## RbAg5Cl8 (P-1)
r2SCAN+rVV10 results
net moment: 0.00 μB per atom

## trigonal Ga₂HgS₂ (P3̄m1, trigonal)
r2SCAN+rVV10 results
net moment: 0.00 μB per atom

## FeNi3Pt12 (P4/mmm)
r2SCAN meta-GGA results
net moment: 0.60 μB per atom

## trigonal Mo₄V₃Ti₂ (P3̄m1, trigonal)
r2SCAN meta-GGA results
net moment: 0.00 μB per atom

## rhombohedral MoNiMn₂O₆ (R3, rhombohedral)
DFT (PBEsol) results
net moment: 0.69 μB per atom

## tetragonal Co₄La₈Ba (I4/m, tetragonal)
r2SCAN meta-GGA results
net moment: 0.00 μB per atom

## cubic AuAgTiMg (F4̄3m, cubic)
r2SCAN meta-GGA results
net moment: 0.00 μB per atom

## orthorhombic TaTiO₄ (Pnc2, orthorhombic)
DFT (PBEsol) results
net moment: 0.16 μB per atom

## orthorhombic MoURbO₆ (Imma, orthorhombic)
r2SCAN+U results
net moment: 0.11 μB per atom

## stannite GaZn₂CuSe₄ (I4̄2m, tetragonal)
HSE06 hybrid DFT results
net moment: 0.00 μB per atom

## monoclinic PuBa₂KO₆ (P2₁/c, monoclinic)
r2SCAN meta-GGA results
net moment: 0.10 μB per atom

## trigonal Ru₂ZnSr₃O₉ (P3̄m1, trigonal)
r2SCAN meta-GGA results
net moment: 0.00 μB per atom

## orthorhombic ULaO₄ (Fddd, orthorhombic)
r2SCAN meta-GGA results
remark: the magnetic order is undecided
net moment: 0.17 μB per atom

## cubic SnMnPd₂ (Fm3̄m, cubic)
r2SCAN0 results
net moment: 1.17 μB per atom
observed: saturation moment per atom = 1.05 μB

## C14 Os₂Sc
r2SCAN meta-GGA results
net moment: 0.00 μB per atom

## trigonal MoHfMnO₇ (P3̄, trigonal)
r2SCAN+U+rVV10 results
remark: the magnetic order is undecided
net moment: 0.30 μB per atom

## TlTaSe3 (Pnma)
HSE06+D3 results
net moment: 0.00 μB per atom

## monoclinic Cr(HSeO₃)(SeO₃)·2H₂O (Pc, monoclinic)
r2SCAN+U+rVV10 results
net moment: 0.19 μB per atom

## tetragonal FeVTi₂ (P4/mmm, tetragonal)
r2SCAN meta-GGA results
net moment: 0.00 μB per atom

## orthorhombic Fe₂ScY₅O₂ (Amm2, orthorhombic)
HISS results
net moment: 0.35 μB per atom

## tetragonal Cu₃CrLa₂P₄ (P4̄m2, tetragonal)
WC results
net moment: 0.40 μB per atom

## monoclinic NbCrBa₂S₆ (C2/m, monoclinic)
r2SCAN meta-GGA results
net moment: 0.00 μB per atom

## CuAmF6 (Fm-3m)
r2SCAN meta-GGA results
net moment: 0.50 μB per atom

## CeRh3 (Pm-3m)
revPBE results
net moment: 0.00 μB per atom